DFT results

CsRbPbBr₄ (No. 107) by r²SCAN+rVV10 shifted to the HSE06 gap => direct optical absorption onset E_onset at 1 μm⁻¹ 2.78 eV, theoretical optical absorption onset relative to Eg 0.00 eV, direct optical absorption onset E_onset at 10 μm⁻¹ 3.39 eV, direct absorption coefficient at 589 nm 0.00 per μm, theoretical maximum power conversion efficiency of a 0.5 μm thick solar cell from direct absorption 7.3 %
RbAgBiF₅ (No. 15) by r²SCAN shifted to the HSE06 gap => direct optical absorption onset E_onset at 1 μm⁻¹ 4.83 eV, theoretical optical absorption onset relative to Eg 0.27 eV, direct optical absorption onset E_onset at 10 μm⁻¹ 5.28 eV, direct absorption coefficient at 589 nm 0.00 per μm, theoretical maximum power conversion efficiency of a 0.5 μm thick solar cell from direct absorption 0.0 %
Rb4HgP2S8 (P-1) by r²SCAN+rVV10 shifted to the HSE06 gap => direct optical absorption onset E_onset at 1 μm⁻¹ 3.40 eV, theoretical optical absorption onset relative to Eg 0.20 eV, direct optical absorption onset E_onset at 10 μm⁻¹ 3.88 eV, direct absorption coefficient at 589 nm 0.00 per μm, theoretical maximum power conversion efficiency of a 0.5 μm thick solar cell from direct absorption 1.9 %
C₈H₁₄O₄ (No. 1) by r²SCAN+rVV10 shifted to the HSE06 gap => direct optical absorption onset E_onset at 1 μm⁻¹ 7.03 eV, theoretical optical absorption onset relative to Eg 0.15 eV, direct optical absorption onset E_onset at 10 μm⁻¹ 7.98 eV, direct absorption coefficient at 589 nm 0.00 per μm, theoretical maximum power conversion efficiency of a 0.5 μm thick solar cell from direct absorption 0.0 %
NaFe(SeO4)2 (C2/m) by r²SCAN+U shifted to the HSE06 gap => direct optical absorption onset E_onset at 1 μm⁻¹ 3.89 eV, theoretical optical absorption onset relative to Eg 0.26 eV, direct optical absorption onset E_onset at 10 μm⁻¹ 4.22 eV, direct absorption coefficient at 589 nm 0.00 per μm, theoretical maximum power conversion efficiency of a 0.5 μm thick solar cell from direct absorption 0.2 %
Rb₂NpCl₄F₂ (No. 12) by r²SCAN+rVV10 shifted to the HSE06 gap => direct optical absorption onset E_onset at 1 μm⁻¹ 3.91 eV, theoretical optical absorption onset relative to Eg 0.15 eV, direct optical absorption onset E_onset at 10 μm⁻¹ 6.33 eV, direct absorption coefficient at 589 nm 0.00 per μm, theoretical maximum power conversion efficiency of a 0.5 μm thick solar cell from direct absorption 0.1 %
α-Na3PO4 (P-421c) by r²SCAN shifted to the HSE06 gap => direct optical absorption onset E_onset at 1 μm⁻¹ 7.10 eV, theoretical optical absorption onset relative to Eg 0.92 eV, direct optical absorption onset E_onset at 10 μm⁻¹ 7.75 eV, direct absorption coefficient at 589 nm 0.00 per μm, theoretical maximum power conversion efficiency of a 0.5 μm thick solar cell from direct absorption 0.0 %
Ba₃Be₂O₅ (No. 14) by r²SCAN shifted to the HSE06 gap => direct optical absorption onset E_onset at 1 μm⁻¹ 5.47 eV, theoretical optical absorption onset relative to Eg 0.44 eV, direct optical absorption onset E_onset at 10 μm⁻¹ 6.09 eV, direct absorption coefficient at 589 nm 0.00 per μm, theoretical maximum power conversion efficiency of a 0.5 μm thick solar cell from direct absorption 0.0 %
C₈H₄O₈Pb₂ (No. 2) by r²SCAN+rVV10 shifted to the HSE06 gap => direct optical absorption onset E_onset at 1 μm⁻¹ 5.07 eV, theoretical optical absorption onset relative to Eg 0.09 eV, direct optical absorption onset E_onset at 10 μm⁻¹ 5.29 eV, direct absorption coefficient at 589 nm 0.00 per μm, theoretical maximum power conversion efficiency of a 0.5 μm thick solar cell from direct absorption 0.0 %
Mg₃CoCl₈ (No. 166) by r²SCAN+U+rVV10 shifted to the HSE06 gap => direct optical absorption onset E_onset at 1 μm⁻¹ 5.06 eV, theoretical optical absorption onset relative to Eg 0.65 eV, direct optical absorption onset E_onset at 10 μm⁻¹ 5.93 eV, direct absorption coefficient at 589 nm 0.00 per μm, theoretical maximum power conversion efficiency of a 0.5 μm thick solar cell from direct absorption 0.0 %
ordered Rb₀.₅K₀.₅ReO₄ (No. 12) by r²SCAN shifted to the HSE06 gap => direct optical absorption onset E_onset at 1 μm⁻¹ 5.99 eV, theoretical optical absorption onset relative to Eg 0.09 eV, direct optical absorption onset E_onset at 10 μm⁻¹ 5.99 eV, direct absorption coefficient at 589 nm 0.00 per μm, theoretical maximum power conversion efficiency of a 0.5 μm thick solar cell from direct absorption 0.0 %
SrGaF5 (C2/c) by r²SCAN shifted to the HSE06 gap => direct optical absorption onset E_onset at 1 μm⁻¹ 8.70 eV, theoretical optical absorption onset relative to Eg 0.35 eV, direct optical absorption onset E_onset at 10 μm⁻¹ 9.38 eV, direct absorption coefficient at 589 nm 0.00 per μm, theoretical maximum power conversion efficiency of a 0.5 μm thick solar cell from direct absorption 0.0 %
HfP₂O₆Cl₂ (No. 164) by r²SCAN+rVV10 shifted to the HSE06 gap => direct optical absorption onset E_onset at 1 μm⁻¹ 6.44 eV, theoretical optical absorption onset relative to Eg 0.20 eV, direct optical absorption onset E_onset at 10 μm⁻¹ 7.20 eV, direct absorption coefficient at 589 nm 0.00 per μm, theoretical maximum power conversion efficiency of a 0.5 μm thick solar cell from direct absorption 0.0 %
K₃GaSe₃ (No. 14) by r²SCAN+rVV10 shifted to the HSE06 gap => direct optical absorption onset E_onset at 1 μm⁻¹ 3.40 eV, theoretical optical absorption onset relative to Eg 0.14 eV, direct optical absorption onset E_onset at 10 μm⁻¹ 3.82 eV, direct absorption coefficient at 589 nm 0.00 per μm, theoretical maximum power conversion efficiency of a 0.5 μm thick solar cell from direct absorption 1.6 %
ordered Sr₀.₅Ca₀.₅Se (No. 166) by r²SCAN+rVV10 shifted to the HSE06 gap => direct optical absorption onset E_onset at 1 μm⁻¹ 3.82 eV, theoretical optical absorption onset relative to Eg 0.84 eV, direct optical absorption onset E_onset at 10 μm⁻¹ 3.93 eV, direct absorption coefficient at 589 nm 0.00 per μm, theoretical maximum power conversion efficiency of a 0.5 μm thick solar cell from direct absorption 0.2 %
KSrPuBr₆ (No. 163) by r²SCAN+rVV10 shifted to the HSE06 gap => direct optical absorption onset E_onset at 1 μm⁻¹ 5.39 eV, theoretical optical absorption onset relative to Eg 1.86 eV, direct optical absorption onset E_onset at 10 μm⁻¹ 6.02 eV, direct absorption coefficient at 589 nm 0.00 per μm, theoretical maximum power conversion efficiency of a 0.5 μm thick solar cell from direct absorption 0.1 %
Rb₂MgFeH₆ (No. 164) by r²SCAN shifted to the HSE06 gap => direct optical absorption onset E_onset at 1 μm⁻¹ 3.81 eV, theoretical optical absorption onset relative to Eg 0.11 eV, direct optical absorption onset E_onset at 10 μm⁻¹ 4.03 eV, direct absorption coefficient at 589 nm 0.00 per μm, theoretical maximum power conversion efficiency of a 0.5 μm thick solar cell from direct absorption 0.3 %
FeAmTeO₆ (No. 163) by r²SCAN+U shifted to the HSE06 gap => direct optical absorption onset E_onset at 1 μm⁻¹ 2.84 eV, theoretical optical absorption onset relative to Eg 0.10 eV, direct optical absorption onset E_onset at 10 μm⁻¹ 3.61 eV, direct absorption coefficient at 589 nm 0.00 per μm, theoretical maximum power conversion efficiency of a 0.5 μm thick solar cell from direct absorption 6.2 %
SrEuO(BO₃) (No. 62) by r²SCAN shifted to the HSE06 gap => direct optical absorption onset E_onset at 1 μm⁻¹ 3.60 eV, theoretical optical absorption onset relative to Eg 0.02 eV, direct optical absorption onset E_onset at 10 μm⁻¹ 3.65 eV, direct absorption coefficient at 589 nm 0.00 per μm, theoretical maximum power conversion efficiency of a 0.5 μm thick solar cell from direct absorption 0.9 %
Zn2SiO4 (R-3) by r²SCAN shifted to the HSE06 gap => direct optical absorption onset E_onset at 1 μm⁻¹ 5.17 eV, theoretical optical absorption onset relative to Eg 0.33 eV, direct optical absorption onset E_onset at 10 μm⁻¹ 6.05 eV, direct absorption coefficient at 589 nm 0.00 per μm, theoretical maximum power conversion efficiency of a 0.5 μm thick solar cell from direct absorption 0.0 %
FrV(SO₄)₂ (No. 147) by r²SCAN+U shifted to the HSE06 gap => direct optical absorption onset E_onset at 1 μm⁻¹ 3.47 eV, theoretical optical absorption onset relative to Eg 0.25 eV, direct optical absorption onset E_onset at 10 μm⁻¹ 5.02 eV, direct absorption coefficient at 589 nm 0.00 per μm, theoretical maximum power conversion efficiency of a 0.5 μm thick solar cell from direct absorption 0.9 %
Tl₂BaCr₂O₈ (No. 166) by r²SCAN shifted to the HSE06 gap => direct optical absorption onset E_onset at 1 μm⁻¹ 3.59 eV, theoretical optical absorption onset relative to Eg 0.04 eV, direct optical absorption onset E_onset at 10 μm⁻¹ 3.69 eV, direct absorption coefficient at 589 nm 0.00 per μm, theoretical maximum power conversion efficiency of a 0.5 μm thick solar cell from direct absorption 0.9 %
cesium tetrachloroaluminate (CsAlCl₄) (No. 62) by r²SCAN+rVV10 shifted to the HSE06 gap => direct optical absorption onset E_onset at 1 μm⁻¹ 7.30 eV, theoretical optical absorption onset relative to Eg 0.32 eV, direct optical absorption onset E_onset at 10 μm⁻¹ 7.95 eV, direct absorption coefficient at 589 nm 0.00 per μm, theoretical maximum power conversion efficiency of a 0.5 μm thick solar cell from direct absorption 0.0 %
sodium niobate (NaNbO₃) (No. 31) by r²SCAN shifted to the HSE06 gap => direct optical absorption onset E_onset at 1 μm⁻¹ 4.23 eV, theoretical optical absorption onset relative to Eg 0.47 eV, direct optical absorption onset E_onset at 10 μm⁻¹ 4.54 eV, direct absorption coefficient at 589 nm 0.00 per μm, theoretical maximum power conversion efficiency of a 0.5 μm thick solar cell from direct absorption 0.0 %
C₂₆H₃₄Cl₂N₆O₄ (No. 2) by r²SCAN+rVV10 shifted to the HSE06 gap => direct optical absorption onset E_onset at 1 μm⁻¹ 4.01 eV, theoretical optical absorption onset relative to Eg 0.00 eV, direct optical absorption onset E_onset at 10 μm⁻¹ 4.04 eV, direct absorption coefficient at 589 nm 0.00 per μm, theoretical maximum power conversion efficiency of a 0.5 μm thick solar cell from direct absorption 0.0 %
K₃EuV₂O₈ (No. 11) by r²SCAN shifted to the HSE06 gap => direct optical absorption onset E_onset at 1 μm⁻¹ 3.38 eV, theoretical optical absorption onset relative to Eg 0.16 eV, direct optical absorption onset E_onset at 10 μm⁻¹ 6.67 eV, direct absorption coefficient at 589 nm 0.00 per μm, theoretical maximum power conversion efficiency of a 0.5 μm thick solar cell from direct absorption 1.8 %
KMg2Cl5 (Cmcm) by r²SCAN shifted to the HSE06 gap => direct optical absorption onset E_onset at 1 μm⁻¹ 6.45 eV, theoretical optical absorption onset relative to Eg 0.39 eV, direct optical absorption onset E_onset at 10 μm⁻¹ 7.29 eV, direct absorption coefficient at 589 nm 0.00 per μm, theoretical maximum power conversion efficiency of a 0.5 μm thick solar cell from direct absorption 0.0 %
YBiSiO₅ (No. 61) by r²SCAN shifted to the HSE06 gap => direct optical absorption onset E_onset at 1 μm⁻¹ 5.29 eV, theoretical optical absorption onset relative to Eg 0.03 eV, direct optical absorption onset E_onset at 10 μm⁻¹ 5.46 eV, direct absorption coefficient at 589 nm 0.00 per μm, theoretical maximum power conversion efficiency of a 0.5 μm thick solar cell from direct absorption 0.0 %
Ac2SeSF2 (P-3m1) by r²SCAN shifted to the HSE06 gap => direct optical absorption onset E_onset at 1 μm⁻¹ 3.25 eV, theoretical optical absorption onset relative to Eg 0.09 eV, direct optical absorption onset E_onset at 10 μm⁻¹ 4.45 eV, direct absorption coefficient at 589 nm 0.00 per μm, theoretical maximum power conversion efficiency of a 0.5 μm thick solar cell from direct absorption 2.4 %
GaAlP2S8 (P222) by r²SCAN+rVV10 shifted to the HSE06 gap => direct optical absorption onset E_onset at 1 μm⁻¹ 3.92 eV, theoretical optical absorption onset relative to Eg 0.21 eV, direct optical absorption onset E_onset at 10 μm⁻¹ 4.55 eV, direct absorption coefficient at 589 nm 0.00 per μm, theoretical maximum power conversion efficiency of a 0.5 μm thick solar cell from direct absorption 0.1 %
TlZnAsO₄ (No. 4) by r²SCAN shifted to the HSE06 gap => direct optical absorption onset E_onset at 1 μm⁻¹ 4.74 eV, theoretical optical absorption onset relative to Eg 0.12 eV, direct optical absorption onset E_onset at 10 μm⁻¹ 4.91 eV, direct absorption coefficient at 589 nm 0.00 per μm, theoretical maximum power conversion efficiency of a 0.5 μm thick solar cell from direct absorption 0.0 %
Ba₃Si₂B₆O₁₆ (No. 2) by r²SCAN shifted to the HSE06 gap => direct optical absorption onset E_onset at 1 μm⁻¹ 7.79 eV, theoretical optical absorption onset relative to Eg 0.42 eV, direct optical absorption onset E_onset at 10 μm⁻¹ 8.60 eV, direct absorption coefficient at 589 nm 0.00 per μm, theoretical maximum power conversion efficiency of a 0.5 μm thick solar cell from direct absorption 0.0 %